Simulation summary

Sc$_2$Se$_3$ in Pnma by PBEsol => lowest optical phonon at the zone centre (negative if imaginary) 46.58 cm⁻¹
diamond-cubic Ge in Fd-3m, Al on Ge's site next to C on Ge's site by HSE06 => binding energy (positive if they attract) (Al_Ge(-1) + C_Ge(0) → Al_Ge–C_Ge(-1)) 0.64 eV
Cu2GeS3 in Imm2 by HSE06 + spin-orbit coupling => undoped Seebeck coefficient (600 K) -201 μV/K, undoped Seebeck coefficient (900 K) -157 μV/K
NpY$_3$Ca$_2$N$_6$ in C2/m by r2SCAN => hole mass (at 13° from [101]) 1.5 m_e, hole mass (along b) 3.6 m_e, hole mass (at 13° from [10−1]) 9.1 m_e
WFeBa$_3$N$_5$ in Pnnm by r2SCAN => volume 20.4 Å³ per atom
Zn$_7$MgS$_5$Se$_3$ in P3m1 by AM05 => electron effective mass 0.15 electron masses
AlZrIr$_2$ in I4/mmm by r2SCAN (remark: metallic, and in good metals electrons carry most of the heat) => bulk over shear modulus 2.21, longitudinal sound speed 5.25 km/s, transverse sound speed 2.79 km/s, mean sound speed 3.12 km/s, Debye temperature 370 K, minimum lattice thermal conductivity 0.96 W/(m K)
Au$_4$CuPd$_4$ in I4/mmm by r2SCAN => field gradient Vzz (Cu) 0.79 ×10²¹ V/m², field gradient's asymmetry (Cu) 0.00
VPt$_2$S$_6$ in P$\bar{1}$ by r²SCAN+rVV10 => mean phonon frequency (Pt) 148 cm-1, mean phonon frequency (V) 207 cm-1, mean phonon frequency (S) 280 cm-1
Pt$_2$Ni in I4/mmm by r2SCAN => largest atomic moment 1.08 μB, magnetisation 0.47 T, size of the spin polarisation at Fermi level 50 %, lead of parallel spins over the best other order 10 meV per magnetic atom
ternary skutterudite Ge3Ir2S3 in R-3 by r2SCAN => bulk modulus 134 GPa
Co3NiSi4 in Pm by r2SCAN (remark: the magnetic order is undecided) => magnetic moment 0.00 μB per atom
Ta$_3$SeI$_3$Br$_4$ in P3m1 by r²SCAN+rVV10 => electrons per atom (filled shells, Ta 5d) 3.9, band centre from the valence band top (filled shells, Ta 5d) -2.47 eV, electrons per atom (filled shells, Se 4p) 4.3, band centre from the valence band top (filled shells, Se 4p) -3.17 eV, electrons per atom (filled shells, I 5p) 5.2, band centre from the valence band top (filled shells, I 5p) -2.82 eV
MnFeO3 in Ibca by HSE06 => computed band gap 2.59 eV
PuCa$_3$Cs$_4$Cl$_{12}$ in Im$\bar{3}$m by r²SCAN+U => computed band gap with spin-orbit coupling 0.68 eV
InNi$_3$Y$_2$Ge$_4$ in P$\bar{4}$m2 by r2SCAN => density 7.360 g/cm³, mean distance to the nearest neighbour 2.534 Å, mean distance from In to its 8 nearest neighbours 2.756 Å
In2Se3-oct/WSSe bilayer by r²SCAN+rVV10 (remark: unreliable, as it has next to no gap) => binding energy 15.7 meV/Å², spacing 3.50 Å, interface dipole 0.343 eV
Ga$_5$CuSc in P4/mmm by r2SCAN => interband ε2 (3 eV) 17, interband ε2 (5 eV) 7.6
glassy Sn$_{33.33}$O$_{66.67}$ (at.%), point defect Cu$_\text{i}$ by HSE06 (remark: this method missed its lab check; a learned potential made the glass; often inside a band) => standard deviation over sites of the vertical level above valence band (charge +2 to +3) 0.22 eV
Co$_2$MgF$_6$ in R3 by r²SCAN+U => Neel temperature 8.3 K, mean field temperature 12 K, Curie Weiss temperature -8.5 K, magnon bandwidth 2.5 meV, fastest magnon speed 0.62 km/s
NpU$_3$Cs$_4$S$_{12}$ in Im$\bar{3}$m by r²SCAN+rVV10 => site moments (Np) 2.91 μB
MgAg$_2$SiSe$_3$S in Cm by HSE06 => computed band gap 1.91 eV
LaNi3PtAl6 in Amm2, on the lattice of LaNi3PtGa6 by PBEsol => density of states within about 0.4 eV of the Fermi level 0.436 states/eV per atom
AlMg$_{14}$Y in Amm2 by r2SCAN => mean Bader basin volume (Y) 21.6 Å³, mean Bader basin volume (Mg) 19.5 Å³, mean Bader basin volume (Al) 50.1 Å³